{"compound": "Ca2O2F2", "space_group": "C2/m, monoclinic", "system": "(001) face", "method": "DFT-r2SCAN", "surface energy [J/m2]": 0.45}
{"compound": "NbIn7Se20", "space_group": "P1, triclinic", "system": "(010) face", "method": "r²SCAN+rVV10", "surface energy [J/m2]": 0.18}
{"compound": "Ni2La2Te", "space_group": "P-6m2, hexagonal", "system": "(10-13) face, no spin", "method": "r²SCAN+rVV10", "surface energy [J/m2]": 1.02}
{"compound": "Chevrel-phase Mo6YS8", "system": "(11-20) face", "method": "DFT-r2SCAN", "surface energy [J/m2]": 0.57}
{"compound": "TiAlLiO4", "space_group": "Imma, orthorhombic", "system": "(110) face", "method": "DFT-r2SCAN", "surface energy [J/m2]": 1.15}
{"compound": "LaNiSb", "space_group": "P63/mmc", "system": "(10-12) surface, ending in NiSb over 2 La", "method": "DFT-r2SCAN", "surface energy [J/m2]": 0.88}
{"compound": "Al5P4Sb", "space_group": "Cm, monoclinic", "system": "(010) face, 5.9 Å film", "method": "DFT-HSE06", "surface energy [J/m2]": 0.91}
{"compound": "Ba3BAsS7", "space_group": "Pnma", "system": "(010) surface, ending in half a plane of S over half a plane of S and Ba3BAsS3", "method": "r²SCAN+rVV10", "surface energy [J/m2]": 0.46}
{"compound": "Li4BH10N3", "space_group": "I2_13, cubic", "system": "(100) face", "method": "DFT-r2SCAN", "remark": "perhaps lowered by a distortion", "surface energy [J/m2]": 0.58}
{"compound": "ZrMgSb", "space_group": "P4/nmm, tetragonal", "system": "(001) face", "method": "DFT-r2SCAN", "surface energy [J/m2]": 0.61}
{"compound": "Be4Sr3BaSi4", "space_group": "P-3m1, trigonal", "system": "(11-28) face", "method": "DFT-r2SCAN", "surface energy [J/m2]": 0.92}
{"compound": "Ir4Bi3CeO14", "space_group": "R-3m, rhombohedral", "system": "(21-31) face", "method": "DFT-r2SCAN", "surface energy [J/m2]": 1.17}
{"compound": "Mg4Hg2Si", "space_group": "P4/mmm", "system": "(112) surface", "method": "DFT-r2SCAN", "surface energy [J/m2]": 0.68}
{"compound": "Zr3Sc2N6", "space_group": "C2/m, monoclinic", "system": "(021) face", "method": "DFT-r2SCAN", "surface energy [J/m2]": 1.46}
{"compound": "tetragonal Heusler Rh2MnSb", "system": "(100) face, 8.2 Å film", "method": "r²SCAN+rVV10", "remark": "doubtful: it includes the strain energy of another functional's geometry", "surface energy [J/m2]": 1.73}
{"compound": "orthorhombic barium digermanide", "system": "(101) face, Ge termination above BaGe3", "method": "DFT-r2SCAN", "surface energy [J/m2]": 0.54}
{"compound": "CdK2SbH", "space_group": "P2_1/m, monoclinic", "system": "(010) face, 4.8 Å film", "method": "DFT-r2SCAN", "surface energy [J/m2]": 0.31}
{"compound": "Ti3B4", "space_group": "Immm, orthorhombic", "system": "(100) face, 7.6 Å film", "method": "PET-OMat-S (machine-learned potential)", "surface energy [J/m2]": 3.39}
{"compound": "RuCrY", "space_group": "Imma, orthorhombic", "system": "(011) face", "method": "DFT-r2SCAN", "surface energy [J/m2]": 1.53}
{"compound": "Ti2CaF10", "space_group": "C2, monoclinic", "system": "(001) face, half a plane of F termination above F and TiF", "method": "DFT-r2SCAN", "surface energy [J/m2]": 0.17}
{"compound": "LuNaP2S6", "space_group": "P-1, triclinic", "system": "(011) face, S termination above Na", "method": "DFT-r2SCAN", "surface energy [J/m2]": 0.14}
{"compound": "PtIn", "space_group": "P213", "system": "(201) surface", "method": "DFT-r2SCAN", "surface energy [J/m2]": 1.12}
{"compound": "CaLa5In3", "space_group": "P-62m", "system": "(10-11) surface, ending in half a plane of LaIn over La", "method": "DFT-r2SCAN", "surface energy [J/m2]": 0.91}
{"compound": "MnMo", "space_group": "Cmme, orthorhombic", "system": "(001) face", "method": "DFT-r2SCAN", "surface energy [J/m2]": 1.37}